Computed values

r2SCAN run on Sr2Ir3PtGe4 (P-4m2, No. 115), Mössbauer signal from 193Ir nuclei finished: average isomer shift relative to Ir metal = 0.34 mm/s
r2SCAN run on Cu2HgSiTeS3 (Cm, No. 8) finished: Cu a-axis RMS displacement at 298 K = 0.132 Å, 298 K rms displacement ⟨u_c²⟩^(1/2) of copper atoms = 0.135 Å, Hg a-axis RMS displacement at 298 K = 0.120 Å, 298 K rms displacement ⟨u_c²⟩^(1/2) of mercury atoms = 0.141 Å
r2SCAN with HSE06 band edges run on Ge(110) contacted by BePd (remark: this method failed its lab check) finished: electron Schottky barrier = 0.57 eV, hole Schottky barrier = 0.09 eV
r2SCAN run on Au2SnP2 (Cmcm, No. 63) finished: computed electronic band gap = 0.0 eV